Formula	Symmetry	Method	Unit cell volume [Å³]	Number of atoms in the cell
ordered AlP0.25Sb0.75	Pmm2, orthorhombic	PBE	221.8	8